Task: estimate the DFT (r2SCAN) result for Pt₄AuP (C2/c, #15).
Answer: mean Bader charge (Pt) -0.14 e, mean Bader charge (Au) 0.00 e and mean Bader charge (P) 0.57 e